{"compound": "Ti3TaNb2Mn3Ru3", "space_group": "Cmm2", "method": "PET-OMat-S (machine-learned potential)", "GH [GPa]": 93.75, "VRH-averaged elastic modulus E [GPa]": 244.2, "highest zone-center phonon frequency of the computed cell [1/cm]": 326.9, "ΔH_mix relative to TiNbMnRu (P4mm) and TiTaMnRu (P4mm) [meV/atom]": 0.813, "ν (Hill average)": 0.302, "vL (polycrystal) [km/s]": 5.971}
{"compound": "Ca3Rh2Sb3", "space_group": "Cmcm", "method": "DFT (r2SCAN)", "average interband dielectric loss factor ε″ over the 800–2500 nm band": 17}
{"compound": "AgRu(PO4)2", "space_group": "No. 12", "method": "DFT (r2SCAN)", "average volume of silver atoms by Bader partitioning [Å3]": 18.3, "average volume of ruthenium atoms by Bader partitioning [Å3]": 10.0, "average volume of phosphorus atoms by Bader partitioning [Å3]": 2.9, "average volume of oxygen atoms by Bader partitioning [Å3]": 14.3}
{"compound": "Mg2VO3", "space_group": "No. 164", "method": "r²SCAN+DMFT at 600 K, paramagnetic", "largest equal-time local moment along one axis in DMFT [μB]": 2.96, "largest long-lived local moment along one axis in paramagnetic DMFT [μB]": 2.88, "Eg (DMFT, paramagnetic) [eV]": 3.29}